Simulation summary

Q: What does PBEsol give for CaSrF4 (#63)?
A: The unit cell volume is 421.0 Å³ and the number of formula units Z is 4.

Q: What does HSE06 give for Ca4BaTeSe4 (#12)?
A: The unit cell volume (20 atoms) is 589.0 Å³.

Q: What does r²SCAN give for KYbN4H8 (#15)?
A: The unit cell volume is 599.2 Å³ and the number of atoms in the cell is 56.

Q: What does r²SCAN give for As16O41 (#5)?
A: The unit cell volume (114 atoms) is 1401 Å³.

Task: estimate the PBE result for Ru2PbBaO6 (#132).
Answer: unit cell volume 260.6 Å³, number of formula units Z 2 and volume per atom 13.03 Å³

Q: What does PET-OMat-S (machine-learned potential) give for InLiRb2Cl6 (#123)?
A: The unit cell volume (Z = 1) is 291.3 Å³.

Task: estimate the BEEF-vdW result for ScGa3O6 (#148).
Answer: unit cell volume (hexagonal axes) 663.7 Å³, number of atoms in the cell 60 and volume per atom 11.06 Å³

Q: What does PET-OMat-S (machine-learned potential) give for SnZn2GeAs4 (#40)?
A: The unit cell volume (32 atoms) is 801.9 Å³.

Task: estimate the PBEsol result for La5AgS8 (F-43m).
Answer: unit cell volume (Z = 4) 1628 Å³ and volume per atom 29.07 Å³

Q: What does SCAN give for GaAlO3 (#8)?
A: The unit cell volume (Z = 4) is 277.6 Å³.

Task: estimate the Stillinger-Weber (force field) result for HgSe (Cm).
Answer: unit cell volume 337.8 Å³ and number of atoms in the cell 12

Q: What does AM05 give for BaSiCl5F (#107)?
A: The unit cell volume is 516.6 Å³ and the number of formula units Z is 2.

Q: What does r2SCAN+SOC give for AuIr2 (#139)?
A: The unit cell volume (Z = 2) is 92.04 Å³ and the volume per atom is 15.34 Å³.

Q: What does r2SCAN+rVV10 give for Tl2MnSiSe4 (I-42m)?
A: The unit cell volume (16 atoms) is 414.8 Å³.

Q: What does r²SCAN give for Cu2CaGeSe4 (#82)?
A: The unit cell volume (Z = 2) is 392.3 Å³ and the volume per atom is 24.52 Å³.

Q: What does HISS give for FeRhNi4 (Amm2) (remark: doubtful)?
A: The unit cell volume (Z = 2) is 151.0 Å³.